Calculated properties

formula; symmetry; functional; remark; result
CuBa2LiAs2; P-6m2, hexagonal; r²SCAN+rVV10; -; "hull distance 18 meV per atom; energy of cohesion 3.75 eV per atom; density 5.34 g/cm³"
AuYb4LiO8; Cmmm, orthorhombic; DFT (r2SCAN); -; "hull distance 72 meV per atom; energy of cohesion 5.26 eV per atom; density 10.08 g/cm³; ΔHf (incl. SOC) -2.738 eV per atom"
Tl2CuCo3F12; P1; r²SCAN+U; -; "hull distance 51 meV per atom; density 5.30 g/cm³; ΔHf (incl. SOC) -2.095 eV per atom"
Ta3SBr7; Cm, monoclinic; r²SCAN+rVV10; -; "hull distance 0.0 meV per atom; energy of cohesion 4.59 eV per atom; density 6.85 g/cm³; ΔHf (incl. SOC) -1.088 eV per atom"
W2CuDyO8; P-1, triclinic; DFT (r2SCAN); 4f levels left out; "hull distance 27 meV per atom; density 7.78 g/cm³; ΔHf (incl. SOC) -2.442 eV per atom"
Ce2Na2Br7; Imm2, orthorhombic; r²SCAN+U; -; "hull distance 43 meV per atom; density 4.54 g/cm³"
KTaB2O6; Pmn21; DFT (r2SCAN); -; "hull distance 13 meV per atom; energy of cohesion 6.59 eV per atom; density 4.16 g/cm³; ΔHf (incl. SOC) -2.770 eV per atom"
NaCmBr4; P-1; r²SCAN+rVV10; -; "hull distance 23 meV per atom; energy of cohesion 3.81 eV per atom; density 5.49 g/cm³; M_tot 0.00 μB per formula unit; ΔHf (incl. SOC) -1.930 eV per atom"